Simulation summary

Calculations on K3NbS4 in Pnma with r2SCAN+rVV10 yield a density of 2.45 g/cm³, an energy above competing phases of -157 meV/atom and a cohesive energy of 4.18 eV/atom.

With r2SCAN+rVV10, we obtain for CrCl2·2H2O in C2/m a density of 2.36 g/cm³, an energy above competing phases of 34 meV/atom and a cohesive energy of 3.60 eV/atom.

With PBE, we obtain for Pd4Al in I4/m, tetragonal a density of 10.03 g/cm³, an energy above competing phases of 26 meV/atom, a cohesive energy of 4.16 eV/atom and a states at Fermi level of 0.46 per eV per atom.

With PBEsol, we obtain for PtGaAl in F-43m, cubic a density of 9.42 g/cm³ and a states at Fermi level of 0.38 per eV per atom.

With r2SCAN+rVV10, we obtain for Mg2Ga2Se5 in P-3m1, trigonal a density of 4.64 g/cm³, an energy above competing phases of 8 meV/atom and a cohesive energy of 3.62 eV/atom.

Calculations on Rh2SbTe2 in C2/m, monoclinic with r2SCAN+rVV10 yield a density of 8.84 g/cm³, an energy above competing phases of 23 meV/atom, a cohesive energy of 4.37 eV/atom and a states at Fermi level of 0.42 per eV per atom.

Calculations on RbMn4AsSe3 in I4mm with r2SCAN+rVV10 yield a density of 4.79 g/cm³, an energy above competing phases of 74 meV/atom, a cohesive energy of 3.72 eV/atom and a states at Fermi level of 0.15 per eV per atom.

With r²SCAN, we obtain for LuCu5S4 in P21/m, monoclinic a density of 6.21 g/cm³, an energy above competing phases of 60 meV/atom and a cohesive energy of 4.26 eV/atom. When LuCu5S4 (hexagonal Cu5RTe4 type) is measured, the density is 5.6 g/cm³ (X-ray density).